First-principles data

r2SCAN+U predicts that the lithium vanadium oxide Li5V3O8 [C2/m, no. 12] has a volume of the unit cell of 273.0 Å³, a number of formula units Z of 2 and a volume per atom of 8.530 Å³.
PBE gives face-centered cubic molybdenum a volume of the unit cell of 63.99 Å³, a number of atoms in the cell of 4 and a volume per atom of 16.00 Å³.